B1 P1 Si2 (I-42d, no. 122) by r²SCAN -> unit cell volume 242.9 Å³, number of formula units Z 4
D03 Fe3Ga (Fm-3m, no. 225) by HSE06 (remark: doubtful) -> unit cell volume 214.5 Å³, number of formula units Z 4, volume per atom 13.41 Å³
H2 Mg7 Mo3 N12 O2 W3 (P3m1, no. 156) by r2SCAN+rVV10 -> unit cell volume (29 atoms) 267.1 Å³
intermetallic Nb2CrMn (Fm-3m, no. 225) by r²SCAN -> volume of the conventional unit cell (16 atoms) 230.9 Å³
Nb (Im-3m) by PET-OMat-S (machine-learned potential) -> cell volume (2 atoms) 36.58 Å³, volume per atom 18.29 Å³
manganese ruthenium arsenide (MnRuAs2) (Pmn21, no. 31) by r²SCAN -> cell volume 125.7 Å³, number of formula units Z 2
Y10Ge3Te3 (P-62m) by r²SCAN -> unit-cell volume (Z = 1) 417.8 Å³
zinc blende CdTe by PBE+D3(BJ) -> cell volume (Z = 4) 280.8 Å³
cadmium mercury zinc telluride (CdHgZn2Te4) (P-4m2, no. 115) by SevenNet-l3i5 (machine-learned potential) -> volume of the unit cell 263.7 Å³, number of atoms in the cell 8
Al1 Ga1 N1 P1 (P3m1, no. 156) by r²SCAN -> unit cell volume (Z = 2) 122.3 Å³
BaGa (R-3m) by r2SCAN+rVV10 -> unit cell volume (hexagonal axes) 462.7 Å³, number of formula units Z 6
α-CsPbI3 (Pm-3m, no. 221) by SCAN -> unit cell volume (5 atoms) 253.2 Å³, volume per atom 50.63 Å³